DFT results

- Mg<sub>2</sub>PtAu<sub>4</sub> in I4/mmm: r²SCAN E<sub>hull</sub> 35 meV atom⁻¹, cohesive energy E<sub>c</sub> 3.73 eV atom⁻¹, electronic density of states at the Fermi level N(E<sub>F</sub>) 0.19 per eV per atom, unrenormalized Sommerfeld coefficient γ<sub>0</sub> 3.22 mJ/(mol K²), mass per unit volume 13.46 g/cm^3, E<sub>form</sub> (SOC) -0.482 eV atom⁻¹
- Cs2WS4 in Pnma: r²SCAN+rVV10 isochoric heat capacity C<sub>V</sub> at T = 50 K 81.9 J/(mol K), isochoric heat capacity C<sub>V</sub> at T = 100 K 118.3 J/(mol K), isochoric heat capacity C<sub>V</sub> at T = 200 K 147.7 J/(mol K), isochoric heat capacity C<sub>V</sub> at T = 298 K 159.6 J/(mol K), isochoric heat capacity C<sub>V</sub> at T = 600 K 170.1 J/(mol K), isochoric heat capacity C<sub>V</sub> at T = 1000 K 172.9 J/(mol K)